With DFT (r2SCAN), we obtain for Hf₃Ni₄Bi₂Sb₂ in I4̄2m, No. 121 a shear elastic modulus of 65.6 GPa, a modulus of elasticity of 166 GPa, a negative ratio of transverse to axial strain of 0.26, a theoretical density of 10.6 g/cm³, a bulk modulus of 115 GPa and an AU of 0.01. With DFT (r2SCAN), we obtain for Ga₈O₅(BO₄)(BO₃)₃ in Cm, No. 8 a shear elastic modulus of 70.5 GPa, a modulus of elasticity of 182 GPa, a negative ratio of transverse to axial strain of 0.29, a theoretical density of 4.35 g/cm³, a bulk modulus of 139 GPa and an AU of 0.48. Calculations on Y₅Ge₃O in P6₃/mcm, No. 193 with DFT (r2SCAN) yield a shear elastic modulus of 66.0 GPa, a modulus of elasticity of 159 GPa, a negative ratio of transverse to axial strain of 0.21, a theoretical density of 5.82 g/cm³, a bulk modulus of 89.7 GPa and an AU of 0.08. Calculations on milotaite (PdSbSe) with DFT (r2SCAN) yield a shear elastic modulus of 35.2 GPa, a modulus of elasticity of 93.6 GPa, a negative ratio of transverse to axial strain of 0.33, a theoretical density of 7.82 g/cm³, a bulk modulus of 91.4 GPa and an AU of 0.17. Experimentally, it has a density of 8.09 g/cm³ (milotaite, calculated from X-ray cell). Calculations on La4RuSe2S in P2/m with r2SCAN+rVV10 yield a shear elastic modulus of 33.7 GPa, a modulus of elasticity of 86.9 GPa, a negative ratio of transverse to axial strain of 0.29, a theoretical density of 6.41 g/cm³, a bulk modulus of 68.7 GPa and an AU of 0.52. With DFT (r2SCAN), we obtain for Y₂AgIn₈ in P4/mmm, No. 123 a shear elastic modulus of 23.1 GPa, a modulus of elasticity of 61.4 GPa, a negative ratio of transverse to axial strain of 0.33, a theoretical density of 7.40 g/cm³, a bulk modulus of 59.6 GPa and an AU of 0.11. Calculations on LaTmSc₂O₆ in Pmc2₁, No. 26 with DFT (r2SCAN) yield a shear elastic modulus of 85 GPa and a modulus of elasticity of 220 GPa. With DFT (r2SCAN), we obtain for YZrTaN₃ in P2₁/m, No. 11 a shear elastic modulus of 146 GPa, a modulus of elasticity of 365 GPa, a negative ratio of transverse to axial strain of 0.25, a theoretical density of 9.02 g/cm³, a bulk modulus of 241 GPa and an AU of 0.21. Calculations on Ni₃RuSi₂ in Pmc2₁, No. 26 with DFT (r2SCAN) yield a shear elastic modulus of 85 GPa and a modulus of elasticity of 228 GPa. Calculations on NiPd₅Al₆ in Immm, No. 71 with DFT (r2SCAN) yield a shear elastic modulus of 63.1 GPa, a modulus of elasticity of 169 GPa, a negative ratio of transverse to axial strain of 0.34, a theoretical density of 7.54 g/cm³, a bulk modulus of 171 GPa and an AU of 1.3. With DFT (r2SCAN), we obtain for ScNbMo₄ in F4̄3m, No. 216 a shear elastic modulus of 67.6 GPa, a modulus of elasticity of 182 GPa, a negative ratio of transverse to axial strain of 0.35, a theoretical density of 8.24 g/cm³, a bulk modulus of 200 GPa and an AU of 0.14. With r2SCAN+rVV10, we obtain for K₂ReOCl₅ in Pnma, No. 62 a shear elastic modulus of 10.8 GPa, a modulus of elasticity of 27.4 GPa, a negative ratio of transverse to axial strain of 0.27, a theoretical density of 3.55 g/cm³, a bulk modulus of 19.4 GPa and an AU of 0.20. Calculations on YCuOS in Pmmn, No. 59 with DFT (r2SCAN) yield a shear elastic modulus of 23.7 GPa, a modulus of elasticity of 66.1 GPa, a negative ratio of transverse to axial strain of 0.39, a theoretical density of 4.86 g/cm³, a bulk modulus of 104 GPa and an AU of 17. Calculations on Sr₆Bi₂AsN in P2₁/c, No. 14 with r2SCAN+rVV10 yield a shear elastic modulus of 21.3 GPa, a modulus of elasticity of 54.2 GPa, a negative ratio of transverse to axial strain of 0.27, a theoretical density of 5.18 g/cm³, a bulk modulus of 39.0 GPa and an AU of 0.34. Calculations on LaIr₂BeSi in I4mm, No. 107 with DFT (r2SCAN) yield a shear elastic modulus of 79 GPa and a modulus of elasticity of 195 GPa. Calculations on Cs₉(CN)₂I₇ in C2/m, No. 12 with DFT (r2SCAN) yield a shear elastic modulus of 7 GPa and a modulus of elasticity of 17 GPa.